First-principles data

crystal & space group & system & method & remark & result \\
\hline
Ba(NO$_{3}$)Cl & Pnma, orthorhombic & Cl-on-O antisite, Wyckoff 8d, x = 0.07, y = 0.55, z = 0.35, at equilibrium with the competing phases the host would decompose into & r2SCAN with HSE06 band edges & further charges may be stable & E$_{f}$(q = +1, E$_{F}$ = E$_{VBM}$) 1.26 eV; E$_{f}$(q = 0, E$_{F}$ = E$_{VBM}$) 3.07 eV; E$_{f}$(q = -1, E$_{F}$ = E$_{VBM}$) 5.67 eV \\
ordered Mg$_{0.5}$Cd$_{0.5}$Te & P$\bar{4}$m2, tetragonal & substitutional Mn on the Mg site, defect formation energy minimized over growth conditions & r2SCAN+rVV10 with HSE06 band edges & further charges may be stable & E$_{f}$(q = -1, E$_{F}$ = E$_{VBM}$) 2.99 eV \\
Ba(PF$_{6}$)F & P$\bar{1}$, triclinic & interstitial H atom, defect formation energy minimized over growth conditions & r2SCAN with HSE06 band edges & - & E$_{f}$(q = +1, E$_{F}$ = E$_{VBM}$) -2.98 eV; E$_{f}$(q = 0, E$_{F}$ = E$_{VBM}$) 2.96 eV; E$_{f}$(q = -1, E$_{F}$ = E$_{VBM}$) 8.11 eV \\
Sr6Al7O16F & I-42d & interstitial F, in the growth that favours it most & r2SCAN with HSE06 band edges & further charges may be stable & E$_{f}$(q = 0, E$_{F}$ = E$_{VBM}$) 1.48 eV; E$_{f}$(q = -1, E$_{F}$ = E$_{VBM}$) 3.21 eV \\
Cu$_{2}$HfTe$_{2}$Se & C2/m, monoclinic & Te vacancy, Wyckoff 4i, x = 0.42, y = 0, z = 0.63, growth conditions giving the defect its lowest formation energy & r2SCAN with HSE06 band edges & - & E$_{f}$(q = +2, E$_{F}$ = E$_{VBM}$) 2.44 eV; E$_{f}$(q = +1, E$_{F}$ = E$_{VBM}$) 2.77 eV; E$_{f}$(q = 0, E$_{F}$ = E$_{VBM}$) 2.75 eV; E$_{f}$(q = -1, E$_{F}$ = E$_{VBM}$) 3.95 eV \\
rhombohedral BiAlO$_{3}$ & R3c, rhombohedral & native Bi interstitial, defect formation energy minimized over growth conditions & r2SCAN with HSE06 band edges & further charges may be stable & E$_{f}$(q = +2, E$_{F}$ = E$_{VBM}$) 4.06 eV; E$_{f}$(q = +1, E$_{F}$ = E$_{VBM}$) 7.09 eV; E$_{f}$(q = 0, E$_{F}$ = E$_{VBM}$) 10.80 eV; E$_{f}$(q = -1, E$_{F}$ = E$_{VBM}$) 14.11 eV \\
Y$_{3}$BiO$_{3}$ & C2/m, monoclinic & substitutional Mg on the Y site, Wyckoff 4i, x = 0.13, y = 0, z = 0.9, growth conditions giving the defect its lowest formation energy & r2SCAN with HSE06 band edges & further charges may be stable & E$_{f}$(q = -1, E$_{F}$ = E$_{VBM}$) 0.49 eV \\
2H-SiC & P63mc & C vacancy, in the growth that favours it most & r2SCAN with HSE06 band edges & - & E$_{f}$(q = +2, E$_{F}$ = E$_{VBM}$) 0.99 eV; E$_{f}$(q = +1, E$_{F}$ = E$_{VBM}$) 2.65 eV; E$_{f}$(q = 0, E$_{F}$ = E$_{VBM}$) 4.54 eV; E$_{f}$(q = -1, E$_{F}$ = E$_{VBM}$) 7.20 eV; E$_{f}$(q = -2, E$_{F}$ = E$_{VBM}$) 9.92 eV; E$_{f}$(q = -3, E$_{F}$ = E$_{VBM}$) 14.08 eV \\
K$_{3}$Zn$_{2}$F$_{7}$ & I4/mmm, tetragonal & substitutional O on the F site, Wyckoff site 8g, x = 0, y = 0.5, z = 0.09, growth conditions minimizing the defect's E$_{form}$ & r2SCAN with HSE06 band edges & - & E$_{f}$(q = +1, E$_{F}$ = E$_{VBM}$) 0.63 eV; E$_{f}$(q = 0, E$_{F}$ = E$_{VBM}$) 1.80 eV; E$_{f}$(q = -1, E$_{F}$ = E$_{VBM}$) 4.87 eV \\
In$_{2}$S$_{3}$ & R$\bar{3}$c, rhombohedral & interstitial H atom, defect formation energy minimized over growth conditions & r2SCAN with HSE06 band edges & - & E$_{f}$(q = +1, E$_{F}$ = E$_{VBM}$) -0.41 eV; E$_{f}$(q = 0, E$_{F}$ = E$_{VBM}$) 0.98 eV \\
Cu2InAlS4 & I-4 & Cu on In's site, in the growth that favours it most & r2SCAN with HSE06 band edges & - & E$_{f}$(q = -2, E$_{F}$ = E$_{VBM}$) 2.87 eV \\
calcite-type ScBO3 & R-3c & C on O's site, in the growth that favours it most & r2SCAN with HSE06 band edges & - & E$_{f}$(q = +4, E$_{F}$ = E$_{VBM}$) -5.11 eV; E$_{f}$(q = +3, E$_{F}$ = E$_{VBM}$) -3.70 eV; E$_{f}$(q = +2, E$_{F}$ = E$_{VBM}$) -1.72 eV; E$_{f}$(q = +1, E$_{F}$ = E$_{VBM}$) 1.26 eV; E$_{f}$(q = -1, E$_{F}$ = E$_{VBM}$) 8.09 eV; E$_{f}$(q = -2, E$_{F}$ = E$_{VBM}$) 12.61 eV \\
La$_{4}$Bi$_{2}$O$_{9}$ & P1, triclinic & substitutional Sn on the Bi site, at (0.62, 0.08, 0.32) on Wyckoff site 1a, growth optimized to form this defect & r2SCAN with HSE06 band edges & - & E$_{f}$(q = +1, E$_{F}$ = E$_{VBM}$) -0.25 eV; E$_{f}$(q = 0, E$_{F}$ = E$_{VBM}$) 1.67 eV \\
KPO$_{3}$ & P2$_{1}$/c, monoclinic & interstitial Li atom, defect formation energy minimized over growth conditions & r2SCAN with HSE06 band edges & further charges may be stable & E$_{f}$(q = +1, E$_{F}$ = E$_{VBM}$) -3.13 eV \\
CuAu-ordered Ga$_{0.5}$Al$_{0.5}$As & - & As-on-Ga antisite, defect formation energy minimized over growth conditions & r2SCAN with HSE06 band edges & - & E$_{f}$(q = +2, E$_{F}$ = E$_{VBM}$) 0.15 eV; E$_{f}$(q = +1, E$_{F}$ = E$_{VBM}$) 0.53 eV; E$_{f}$(q = 0, E$_{F}$ = E$_{VBM}$) 1.35 eV; E$_{f}$(q = -1, E$_{F}$ = E$_{VBM}$) 3.28 eV; E$_{f}$(q = -2, E$_{F}$ = E$_{VBM}$) 5.23 eV \\
CuSi$_{2}$P$_{3}$ & Cc, monoclinic & substitutional vanadium on the Cu site, defect formation energy minimized over growth conditions & r2SCAN with HSE06 band edges & - & E$_{f}$(q = +2, E$_{F}$ = E$_{VBM}$) 1.16 eV; E$_{f}$(q = +1, E$_{F}$ = E$_{VBM}$) 1.24 eV; E$_{f}$(q = 0, E$_{F}$ = E$_{VBM}$) 2.01 eV; E$_{f}$(q = -1, E$_{F}$ = E$_{VBM}$) 3.28 eV \\
2H-MoSeS & P63mc & Ho on Mo's site, in the growth that favours it most & r2SCAN+rVV10 with HSE06 band edges & further charges may be stable & E$_{f}$(q = +1, E$_{F}$ = E$_{VBM}$) 4.46 eV; E$_{f}$(q = -1, E$_{F}$ = E$_{VBM}$) 4.12 eV \\
Sc$_{2}$S$_{3}$ & C2/m, monoclinic & substitutional Hf on the Sc site, Wyckoff site 4g, x = 0, y = 0.33, z = 0, growth conditions minimizing the defect's E$_{form}$ & r2SCAN with HSE06 band edges & - & E$_{f}$(q = +1, E$_{F}$ = E$_{VBM}$) -1.87 eV; E$_{f}$(q = 0, E$_{F}$ = E$_{VBM}$) 0.03 eV \\
ordered Mg$_{0.25}$Zn$_{0.75}$S & P$\bar{4}$3m, cubic & substitutional F on the S site, defect formation energy minimized over growth conditions & r2SCAN with HSE06 band edges & - & E$_{f}$(q = +1, E$_{F}$ = E$_{VBM}$) -0.30 eV; E$_{f}$(q = -1, E$_{F}$ = E$_{VBM}$) 5.26 eV \\
CdS & P63mc & Ag on Cd's site, site 2b at 1/3 2/3 0.25, in the growth that favours it most & r2SCAN+rVV10 with HSE06 band edges & further charges may be stable & E$_{f}$(q = 0, E$_{F}$ = E$_{VBM}$) 0.82 eV; E$_{f}$(q = -1, E$_{F}$ = E$_{VBM}$) 1.79 eV \\
K$_{4}$SnO$_{4}$ & P$\bar{1}$, triclinic & substitutional Sb on the Sn site, defect formation energy minimized over growth conditions & r2SCAN with HSE06 band edges & - & E$_{f}$(q = +1, E$_{F}$ = E$_{VBM}$) -2.66 eV \\
MgPSeS2 & C2/m & interstitial H, in the growth that favours it most & r2SCAN+rVV10 with HSE06 band edges & - & E$_{f}$(q = +1, E$_{F}$ = E$_{VBM}$) 0.09 eV; E$_{f}$(q = 0, E$_{F}$ = E$_{VBM}$) 2.18 eV; E$_{f}$(q = -1, E$_{F}$ = E$_{VBM}$) 3.74 eV \\
BeCN$_{2}$ & I$\bar{4}$m2, tetragonal & substitutional Li on the Be site, chemical potential limit: equilibrium with host decomposition phases & r2SCAN with HSE06 band edges & further charges may be stable & E$_{f}$(q = 0, E$_{F}$ = E$_{VBM}$) 1.62 eV; E$_{f}$(q = -1, E$_{F}$ = E$_{VBM}$) 2.62 eV \\
MgSO4·H2O & C2/c & Mg vacancy, in the growth that favours it most & r2SCAN with HSE06 band edges & - & E$_{f}$(q = +2, E$_{F}$ = E$_{VBM}$) 2.59 eV; E$_{f}$(q = +1, E$_{F}$ = E$_{VBM}$) 2.90 eV; E$_{f}$(q = -1, E$_{F}$ = E$_{VBM}$) 4.59 eV; E$_{f}$(q = -2, E$_{F}$ = E$_{VBM}$) 7.53 eV \\
AgZnVO$_{4}$ & I$\bar{4}$, tetragonal & substitutional Nd on the Ag site, chemical potential limit: equilibrium with host decomposition phases & r2SCAN with HSE06 band edges & further charges may be stable & E$_{f}$(q = +2, E$_{F}$ = E$_{VBM}$) -0.77 eV; E$_{f}$(q = +1, E$_{F}$ = E$_{VBM}$) 1.54 eV; E$_{f}$(q = 0, E$_{F}$ = E$_{VBM}$) 4.32 eV \\
ordered In$_{1.5}$Ga$_{0.5}$O$_{3}$ & Ia$\bar{3}$, cubic & substitutional Mg on the In site, defect formation energy minimized over growth conditions & r2SCAN with HSE06 band edges & further charges may be stable & E$_{f}$(q = +1, E$_{F}$ = E$_{VBM}$) 1.02 eV; E$_{f}$(q = -1, E$_{F}$ = E$_{VBM}$) 3.02 eV \\
RbLuO$_{2}$ & R$\bar{3}$m, rhombohedral & substitutional Ce on the Lu site, defect formation energy minimized over growth conditions & r2SCAN with HSE06 band edges & - & E$_{f}$(q = +1, E$_{F}$ = E$_{VBM}$) -3.03 eV; E$_{f}$(q = 0, E$_{F}$ = E$_{VBM}$) 0.31 eV; E$_{f}$(q = -1, E$_{F}$ = E$_{VBM}$) 5.70 eV \\
double perovskite Ba$_{2}$CaTeO$_{6}$ & - & Ba vacancy, defect formation energy minimized over growth conditions & r2SCAN with HSE06 band edges & further charges may be stable & E$_{f}$(q = +2, E$_{F}$ = E$_{VBM}$) 4.56 eV; E$_{f}$(q = -1, E$_{F}$ = E$_{VBM}$) 4.42 eV; E$_{f}$(q = -2, E$_{F}$ = E$_{VBM}$) 5.46 eV \\
MgGeAs$_{2}$ & I$\bar{4}$2d, tetragonal & substitutional Sb on the Ge site, defect formation energy minimized over growth conditions & r2SCAN with HSE06 band edges & - & E$_{f}$(q = +1, E$_{F}$ = E$_{VBM}$) 0.01 eV; E$_{f}$(q = 0, E$_{F}$ = E$_{VBM}$) 1.24 eV; E$_{f}$(q = -1, E$_{F}$ = E$_{VBM}$) 2.85 eV \\
ZnSn$_{2}$O$_{5}$ & Cmcm, orthorhombic & native Zn interstitial, defect formation energy minimized over growth conditions & r2SCAN with HSE06 band edges & further charges may be stable & E$_{f}$(q = +2, E$_{F}$ = E$_{VBM}$) -4.54 eV; E$_{f}$(q = +1, E$_{F}$ = E$_{VBM}$) -1.89 eV \\
ZnBe$_{2}$Se$_{3}$ & Cc, monoclinic & native Be interstitial, defect formation energy minimized over growth conditions & r2SCAN with HSE06 band edges & further charges may be stable & E$_{f}$(q = -4, E$_{F}$ = E$_{VBM}$) 17.98 eV \\
TeSe$_{5}$ & C2, monoclinic & Se vacancy, 4c position, (x, y, z) = (0.11, 0.61, 0.34), growth chemical potentials minimizing the defect's E$_{form}$ & r2SCAN+rVV10 with HSE06 band edges & further charges may be stable & E$_{f}$(q = +2, E$_{F}$ = E$_{VBM}$) 0.62 eV; E$_{f}$(q = +1, E$_{F}$ = E$_{VBM}$) 0.79 eV; E$_{f}$(q = 0, E$_{F}$ = E$_{VBM}$) 1.28 eV; E$_{f}$(q = -1, E$_{F}$ = E$_{VBM}$) 1.75 eV; E$_{f}$(q = -2, E$_{F}$ = E$_{VBM}$) 2.51 eV \\